How well do first-principles methods describe Ta2Si (I4/mcm)?

Lattice constant c. In the lab it is 5.039 Å (tetragonal), 5.04 Å (CuAl2 type), 5.029 Å (C16) and 5 Å (tetragonal). Calculations give 5.039 Å with PBEsol, 5.048 Å with r2SCAN, 5.009 Å with LDA and 5.083 Å with PBE.

Density. Measurements give 13.54 g/cm³ (tetragonal, X-ray density). Calculations give 13.63 g/cm³ with PBEsol, 13.93 g/cm³ with LDA, 13.57 g/cm³ with r2SCAN+rVV10, 13.28 g/cm³ with PBE and 13.48 g/cm³ with r2SCAN.

Entropy at 300 K. Experiment gives 105.5 J/(mol K) (standard entropy, 298 K) and 105.44 J/(mol K) (standard entropy, 298 K). Calculations give 94.41 J/(K mol Ta2Si) with PET-OMAD-S (machine-learned potential), 88.44 J/(K mol Ta2Si) with r2SCAN and 89.28 J/(K mol Ta2Si) with PBEsol.

Resistivity at 300 K. Experiment gives 124 μΩ cm (293 K). Calculations give 39.43 μΩ cm with the Boltzmann equation for a metal (on r2SCAN's electron-phonon coupling, with PBEsol's spin-orbit correction), 40 μΩ cm with PBEsol + SOC, 37.07 μΩ cm with PBEsol and 36 μΩ cm with r2SCAN.

Band gap. In the lab it is 0 eV (metallic, no gap). Calculations give 0.00 eV with SG4, 0.00 eV with OFR2, 0.00 eV with AM05, 0.00 eV with TM, 0.00 eV with PBE, 0.00 eV with LAK, 0.00 eV with PW91, 0.00 eV with HSE06, 0.00 eV with WC, 0.00 eV with rev-vdW-DF2, 0.00 eV with PBEsol, 0.00 eV with LDA, 0.00 eV with optB86b-vdW and 0.00 eV with r2SCAN.

Lattice constant a. In the lab it is 6.157 Å (Al2Cu type, tetragonal), 6.145 Å (tetragonal) and 6.1 Å (tetragonal). Calculations give 6.093 Å with LDA, 6.141 Å with PBEsol, 6.193 Å with PBE and 6.172 Å with r2SCAN.